Compound & Space group & Case & Method & Remark & Result \\
\hline
Ca5LaMg6 & Immm & - & r2SCAN meta-GGA & metallic, and in good metals electrons carry most of the heat & bulk over shear modulus 1.75; longitudinal sound speed 4.76 km/s; transverse sound speed 2.71 km/s; mean sound speed 3.02 km/s; Debye temperature 284 K; minimum lattice thermal conductivity 0.57 W/(m K) \\
K3Bi2ScTe6 & C2/m & - & r²SCAN+rVV10 & - & nearest neighbours (Sc–Te) 2.97 Å; nearest neighbours (Bi–Te) 3.14 Å; nearest neighbours (K–Te) 3.45 Å \\
sodium chloride & - & valence-band holes & r²SCAN + spin-orbit coupling & - & highest power factor over relaxation time (300 K) 15 ×10¹⁰ W/(m K² s); highest power factor over relaxation time (600 K) 43 ×10¹⁰ W/(m K² s); highest power factor over relaxation time (900 K) 62 ×10¹⁰ W/(m K² s) \\
Ba2MnSe2F2 & P-4m2 & - & r2SCAN meta-GGA & - & energy above hull 7 meV/atom; cohesive energy 4.77 eV/atom; density 5.17 g/cm³ \\
tetragonal bismuth oxyiodide & - & - & r²SCAN, corrected for spin-orbit coupling & - & energy of formation -0.89 eV/atom \\
La6MoO12 & R-3 & Mo vacancy, in the growth that favours it most & r²SCAN with HSE06 band edges & - & formation energy with Fermi level at valence band top (charge -2) 10.24 eV; formation energy with Fermi level at valence band top (charge -3) 12.08 eV; formation energy with Fermi level at valence band top (charge -6) 18.16 eV \\
MnVI4 & P2/m & - & r²SCAN+U+rVV10 & - & nearest neighbours (V–I) 2.87 Å; nearest neighbours (Mn–I) 2.90 Å \\
LiAlB14 & Imma & - & HSE06 + spin-orbit coupling & - & undoped Seebeck coefficient (900 K) -463 μV/K \\
CsRbIrF6 & P312 & - & r2SCAN meta-GGA & - & energy of formation -2.37 eV/atom \\
Zn4Ga7Al & P-3m1 & - & r2SCAN meta-GGA & - & nearest neighbours (Zn–Ga) 2.65 Å; nearest neighbours (Ga–Al) 2.71 Å \\
BeGaSiP3 & P1 & - & r²SCAN+rVV10 & - & net moment 0.00 μB/atom \\
SrRuN3 & P2/m & T = 600 K & r2SCAN meta-GGA & - & median free path (heat carriers) 7.5 nm; median speed (heat carriers) 2.6 km/s; median lifetime (heat carriers) 2.5 ps \\